Formula  Space group  System  Method  Average nearest-neighbor distance at the doped site [Å]  Relative change in volume per atom [%]
Cs₂SeF₄Cl₂  I4/m  O replacing Cl, 1 out of 8  PBEsol  1.636  -5.007